At the r²SCAN level, YMg9Pd2 (I41/amd, no. 141) shows a bare plasma frequency ω_pl of 3.57 eV, an rms Fermi velocity ⟨v_F²⟩^(1/2) of 3.98 ×10⁵ m/s, a product of resistivity and mean free path of 17.0 ×10⁻¹⁶ Ω m², a minimum plasma frequency of 3.45 eV, a largest principal value of ω_p of 3.63 eV and a resistivity–mean free path product along the best axis of 16.7 ×10⁻¹⁶ Ω m².